DFT results

hexagonal SrIn2 (P63/mmc, hexagonal) by the RPA on formation and cohesion (on r2SCAN's orbitals) (remark: from fcc In) → formation energy by the RPA -0.51 eV per atom
uzonite (tetraarsenic pentasulfide) by the RPA on formation and cohesion (on r2SCAN's orbitals) → formation energy by the RPA -0.18 eV per atom
low-cristobalite AlPO4 (C2221) by the RPA on formation and cohesion (on r2SCAN's orbitals) → formation energy by the RPA -2.86 eV per atom, cohesive energy by the RPA 5.60 eV per atom; vs experiment: AlPO4 (phase not stated): formation enthalpy = -1733.8 kJ/mol (single crystal, 298 K)